Computed values

CoNi2Cu2 (space group R-3m) / PBEsol / unit cell volume (hexagonal axes): 161.0 Å³ / number of atoms in the cell: 15 / volume per atom: 10.73 Å³
Rb₂KEuI₆ (rubidium potassium europium iodide) (space group C2/m) / r2SCAN+rVV10 / unit cell volume (Z = 2): 945.8 Å³ / volume per atom: 47.29 Å³
Li2InAlS4 (space group I-4) / r2SCAN+rVV10 / volume of the unit cell (16 atoms): 335.7 Å³
Ra₄S₃O (space group C2/m) / r2SCAN+rVV10 / volume of the unit cell: 504.2 Å³ / number of atoms in the cell: 16
ordered In₂.₅Ga₀.₅N₂Sb (space group Pmm2) / r2SCAN / cell volume V (12 atoms): 241.4 Å³ / volume per atom: 20.12 Å³
Zr₅Bi₃Se (zirconium bismuth selenide) (space group P6₃/mcm) / r2SCAN / cell volume V: 409.0 Å³ / number of atoms in the cell: 18 / volume per atom: 22.72 Å³
PbSi7C8 (space group P-4m2) / PET-OMAD-S+D3(BJ) (machine-learned potential) / unit cell volume: 175.2 Å³ / number of atoms in the cell: 16
ordered K₀.₇₅Na₁.₂₅S (space group P-43m) / PET-OMAD-S (machine-learned potential) / cell volume (12 atoms): 322.8 Å³ / volume per atom: 26.90 Å³